Calculated properties

β-GaSe (P63/mmc) | r2SCAN+D4 | exfoliation energy: 14.6 meV/Å^2 | E_exf (no vdW term): 2.85 meV/Å^2
ScNi2B4 (No. 71) | r2SCAN | scandium electric field gradient (Vzz): 1.43 ×10²¹ V/m² | Sc quadrupolar asymmetry parameter ηQ: 0.14 | Sc quadrupolar coupling magnitude: 7.63 MHz | highest Sc NQR frequency: 1.63 MHz | nickel electric field gradient (Vzz): 2.42 ×10²¹ V/m² | Ni quadrupolar asymmetry parameter ηQ: 0.03
V11Rh (No. 71) | r2SCAN | real relative permittivity (n² − k²) at 633 nm: -2.6 | Im(ε) at 633 nm: 26
LaIrGaN (P4/nmm) | r2SCAN | G-modulus: 45.3 GPa | Young's modulus: 123 GPa | Poisson's ratio (μ): 0.35 | crystallographic density Dx: 9.85 g/cc | hydrostatic bulk modulus: 136 GPa | A^U: 0.29
Rb3BeF5 (No. 140) | r2SCAN | distance to the convex hull: 0.0 meV atom⁻¹ | cohesive energy: 4.37 eV atom⁻¹ | crystallographic density Dx: 3.85 g/cc
Co5IrPt6 (No. 71) | r2SCAN | μ0M: 0.95 T | spin polarization at the Fermi level: -41 %
Pb3Cd2S5 (No. 139) | HISS+SOC | average electron effective mass: 0.22 mₑ
KLaSSe (R3m), (11-20) surface, 8.6 Å film | GAM (remark: doubtful: it includes the strain energy of another functional's geometry) | surface energy σ: 0.54 J/m²
IrZn (C2/m) | r2SCAN | imaginary part of the interband dielectric function at 3 eV: 21 | imaginary part of the interband dielectric function at 5 eV: 6.3
amorphous Ge3Si3Se4 | r2SCAN+rVV10 (remark: a learned potential made the glass) | mass density ρm: 3.98 g/cc
Pb2AcFeO6 (No. 146) | r2SCAN+U | average QTAIM atomic volume of Pb: 18.0 Å³ | average QTAIM atomic volume of Fe: 8.2 Å³ | average QTAIM atomic volume of Ac: 22.0 Å³ | average QTAIM atomic volume of O: 14.5 Å³
Pm-3m BaSnO3(110) on Ia-3d Y3Al5O12(110) | r2SCAN+rVV10 with HSE06 band edges | VBO (BaSnO3 relative to Y3Al5O12): 0.184 eV | CBO (BaSnO3 relative to Y3Al5O12): -3.48 eV
Y4RhTe2S (No. 10) | r2SCAN+rVV10 | reflectivity for light of wavelength 450 nm: 35 % | reflectivity for light of wavelength 550 nm: 33 % | reflectivity for light of wavelength 633 nm: 29 % | reflectivity for light of wavelength 650 nm: 28 %
BaSr2Mn2Si4O14 (C2) | r2SCAN+U | total magnetic moment per atom: 0.35 μB/atom
Cs2SrPa2O7 (I4/mmm) | r2SCAN | distance to the convex hull: 0.0 meV atom⁻¹ | cohesive energy: 6.25 eV atom⁻¹ | crystallographic density Dx: 6.66 g/cc | DFT+SOC formation energy: -3.287 eV atom⁻¹
Zr5C4 (No. 166) | PET-OMAD-S (machine-learned potential) | G_Hill: 61.61 GPa | Hill-averaged Young's modulus: 163.8 GPa | C11: 312.5 GPa | C12: 98.51 GPa | C13: 94.82 GPa | C33: 249.7 GPa
La8CoGa3 (No. 186) | r2SCAN | DOS at the Fermi level: 0.39 per eV per atom
RbTlSnS3 (No. 63) | r2SCAN + spin-orbit coupling | valence-band spin-splitting energy: 0.00 meV | valence-band linear Rashba/Dresselhaus spin-splitting coefficient: 0.00 eV Å | conduction-electron spin splitting: 0.00 meV | conduction-band spin-splitting coefficient α: 0.00 eV Å
Mg3AgIn12 (No. 123) | r2SCAN | elastic modulus c11: 60.0 GPa | elastic modulus c12: 40.9 GPa | elastic modulus c13: 38.9 GPa | elastic modulus c33: 62.0 GPa
MnAl12 (No. 204), under 10 GPa | r2SCAN | lattice parameter a: 7.203 Å | crystallographic density Dx: 3.366 g/cc | average nearest-neighbor distance: 2.577 Å | shortest Al–X distance (X in the first shell): 2.577 Å | distance from aluminum to the furthest atom in its first coordination sphere: 2.779 Å | volumetric strain: -8.018 %; vs expt.: MnAl12 (1/0 cubic approximant, Im-3) at ambient pressure: a = 7.5 Å
Fr2Mg2S3 (No. 12) | r2SCAN+rVV10 | distance to the convex hull: 23 meV atom⁻¹ | crystallographic density Dx: 4.66 g/cc | DFT+SOC formation energy: -1.544 eV atom⁻¹
MgPd5Si (No. 123) | r2SCAN | DOS at the Fermi level: 0.31 per eV per atom
ZrTa2C3 (No. 194) | r2SCAN | E_form: -0.75 eV atom⁻¹
SrCa2PdPt8 (No. 166) | r2SCAN | unscreened Drude plasma frequency ħω_p: 3.49 eV | minimum principal-axis bare plasma energy ħω_p,min: 2.35 eV | localised surface plasmon Q factor (−ε1/ε2) for 633 nm light: 0.42 | solar absorptance at zero transmittance: 36 % | visible transmittance T_vis at a film thickness of 10 nm: 22 % | spectral width of the indefinite-permittivity range: 0.00 eV